Calculated properties

| formula | symmetry | theory | remark | net magnetic moment [μB/formula unit] |
|---|---|---|---|---|
| V2CoB6 | R-3m | DFT-PBE | - | 0.00 |
| Mn2FeIn | F-43m | rev-vdW-DF2+SOC | not the ground state | 7.01 |